formula  space group  case  functional  remark  result
monolayer WSe2 on Zr(10-10)  -  -  r2SCAN+rVV10 with HSE06 band edges  the sheet didn't stay whole; this method failed a lab check: a barrier's change between two contacts, against spectra  n-type Schottky barrier 0.793 eV; p-type Schottky barrier 0.956 eV
Ga2SiTe  I-42d  -  r2SCAN+rVV10  -  enthalpy of formation -0.18 eV per atom
TiCrNb2C4  C2/m  -  GGA-PBEsol  -  N(E) within ~0.2 eV of EF 0.410 states/eV per atom; spin polarization near the Fermi level 15.53 %; largest single-site spin moment (m_max) 1.573 Bohr magnetons
LuInO3  R-3  -  an optimally tuned hybrid (PBE-based)  -  tuned SR EXX fraction 25.4 %; spread of the Wannier function used for tuning 1.13 Å²
Zr5Ni2Rh  I4/mcm  -  r²SCAN  -  average net Bader charge per Zr atom 1.16 e; average net Bader charge per Ni atom -1.61 e; average net Bader charge per Rh atom -2.61 e
NiCo5O12  P-1  -  r2SCAN+U+rVV10  -  elastic constant C44 12.8 GPa; elastic constant C55 12.1 GPa; elastic constant C66 118 GPa; elastic constant C14 0.6 GPa; elastic constant C15 5.0 GPa; elastic constant C16 -14.3 GPa
Cu2SiSeS2  Imm2  -  r2SCAN with spin–orbit coupling  The undoped crystal's own electrons and holes change the coefficient by 10 μV/K or more up to 10¹⁹ per cm³ at 600 K and up to 10²⁰ at 900 K, and the second set's often at heavier doping and lower temperature too. Those values, of which some even have their sign reversed, hang on the gap, and on giving electrons and holes the same relaxation time. r2SCAN usually makes a gap too narrow. HSE06 gives these bands a gap of 1.26 eV  Seebeck coefficient along c at zero doping and T = 300 K 167 μV/K; Seebeck coefficient along c at zero doping and T = 600 K 162 μV/K; Seebeck coefficient along c at zero doping and T = 900 K 140 μV/K
AlPSe  P2_1/m  -  r2SCAN+D3(BJ)  -  volume per atom 25.0 A^3/atom
NbFe4Pt5  P4/mmm  -  r²SCAN  -  abs(m_spin) on Fe (SOC) 3.30 Bohr magnetons
Fm-3m Al(111) on P2/c YTaO4(001)  -  -  r2SCAN+rVV10  this method failed a lab check: work of separation  separation work 1.02 J/m²
Mg14NiZn  Amm2  -  r²SCAN  -  L* 94; CIELAB a* (+ red, − green) 0.00; b* coordinate in CIELAB colour space -1; C* 1
Ba2RhNbO6  P6_3/mmc  600 K  r²SCAN  -  a-axis lattice thermal conductivity 2.5 W/(m K); lattice thermal conductivity along [010] 2.5 W/(m K); lattice thermal conductivity along the c axis 2.6 W/(m K)